Simulation summary

* Rb2NaAu3Bi2 (R3m): r2SCAN+rVV10 volume of the conventional unit cell (hexagonal axes) 725.0 Å³, number of atoms in the cell 24, volume per atom 30.21 Å³
* In3As2Sb (Cmc21): DFT-PBEsol volume of the conventional unit cell 725.1 Å³, number of atoms in the cell 24
* (BF3)(SOClF)(CF4)2 (P1): r2SCAN+D4 volume of the conventional unit cell 272.2 Å³, number of atoms in the cell 18
* LiGeBr3 (P63): r2SCAN+rVV10 volume of the conventional unit cell 269.0 Å³, number of formula units Z 2
* Nb3C2 (P63/mmc): DFT-PBE volume of the conventional unit cell 136.0 Å³, number of formula units Z 2
* CsTiO(OH)3 (R-3m): HSEsol volume of the conventional unit cell (hexagonal axes) 795.4 Å³, number of formula units Z 6, volume per atom 14.73 Å³
* Mn15Si26 (I-42d): AM05 volume of the conventional unit cell 1896 Å³, number of formula units Z 4
* AsB3N4 (P-43m): PET-OMat-S (machine-learned potential) volume of the conventional unit cell 62.71 Å³, number of formula units Z 1, volume per atom 7.839 Å³
* SrMgSi (P42/mmc): DFT-PBEsol volume of the conventional unit cell (Z = 2) 175.3 Å³
* RuRe2O6 (P42/mnm): DFT-r2SCAN volume of the conventional unit cell (18 atoms) 191.9 Å³
* MoNi4Cu2Bi (I-4m2): DFT-r2SCAN volume of the conventional unit cell 454.4 Å³, number of formula units Z 4
* Bi3AlO6 (Cmc21): DFT-r2SCAN volume of the conventional unit cell (Z = 4) 598.4 Å³, volume per atom 14.96 Å³